r2SCAN+U+rVV10 predicts that thallium iron trichloride [C2/m] has a main component Vzz of the EFG tensor at Tl of 5.10 ×10²¹ V/m², an electric field gradient asymmetry η at the thallium nucleus of 0.73, a main component Vzz of the EFG tensor at Fe of 15.0 ×10²¹ V/m² and an electric field gradient asymmetry η at the iron nucleus of 0.18.

DFT (r2SCAN) predicts that HfTiPdCu [P4mm] has a C11 of 205 GPa, a C12 of 115 GPa, a C13 of 122 GPa, a C33 of 209 GPa, a C44 of 89.8 GPa and a C66 of 81.8 GPa.